Calculated properties

Pr8Ni4O17 (C2) by r2SCAN+U -> ΔE_f -2.9 eV per atom
NaH6TeO6F (R3) by r2SCAN+rVV10 -> ΔE_f -1.3 eV per atom
Sn2Ge3 (R3m) by BEEF-vdW (remark: doubtful: it includes the strain energy of another functional's geometry) -> ΔE_f 0.1 eV per atom
PtZrTiS6 (P3m1) by HSE06+D3(BJ) (remark: doubtful: it includes the strain energy of another functional's geometry) -> ΔE_f -1.3 eV per atom
PdPtTe4 (P-3m1) by r²SCAN -> ΔE_f -0.4 eV per atom
Ga2Au9La3 (Immm) by r²SCAN -> ΔE_f -0.7 eV per atom
Ti4Pb2O9F2 (C2/m) by r²SCAN -> ΔE_f -3.0 eV per atom
Ga13Au2 (P-1) by r²SCAN -> ΔE_f 0.0 eV per atom